- Ga₅Ir₂Y in Immm: r²SCAN unit cell volume (16 atoms) 281.0 Å³
- NbAuS₂ in P6̄m2: GGA-PBE unit cell volume 75.84 Å³, number of atoms in the cell 4
- LaPdPb in P-6m2: r²SCAN unit cell volume 78.07 Å³, number of atoms in the cell 3
- Au2In3Sb in R3m: r²SCAN unit cell volume (hexagonal axes, Z = 3) 439.5 Å³
- ErLiCs₂Br₆ in R3̄m: r²SCAN+rVV10 unit cell volume (hexagonal axes, Z = 6) 1971 Å³
- GaTi₄C₅ in P3m1: r²SCAN unit cell volume 106.1 Å³, number of atoms in the cell 10, volume per atom 10.61 Å³
- Ge₃SeTe₂ in P3m1: r²SCAN+rVV10 unit cell volume (Z = 1) 153.9 Å³
- Rb₂Zn₃Se₄O₁₂ in P2₁/c: r²SCAN+D4 unit cell volume 1439 Å³, number of atoms in the cell 84
- PbPt₂Sb in Pmmn: r²SCAN unit cell volume 172.8 Å³, number of formula units Z 2
- Ta₂O₅ in C2/m: GGA-PBEsol unit cell volume 250.9 Å³, number of atoms in the cell 14, volume per atom 17.92 Å³
- GaYSe₂ in Pm: MACE-MPA-0 (machine-learned potential) unit cell volume 92.05 Å³, number of atoms in the cell 4, volume per atom 23.01 Å³
- farringtonite Mg₃P₂O₈ in P2₁/c: HSE unit cell volume 319.8 Å³, number of formula units Z 2